First-principles data

Crystal & Symmetry & Functional & Intrinsic σ/τ along the a axis at 600 K [×10¹⁸ per Ω m s] & Intrinsic σ/τ along the a axis at 900 K [×10¹⁸ per Ω m s] & σ_b/τ (undoped, 600 K) [×10¹⁸ per Ω m s] & σ_b/τ (undoped, 900 K) [×10¹⁸ per Ω m s] & Undoped electrical conductivity over relaxation time along the c axis at 600 K [×10¹⁸ per Ω m s] & Undoped electrical conductivity over relaxation time along the c axis at 900 K [×10¹⁸ per Ω m s] \\
\hline
Na2CuAs & Cmcm & HSE06 with spin–orbit coupling & 1.4e-05 & 0.0017 & 1.3e-05 & 0.0018 & 3.3e-05 & 0.0048 \\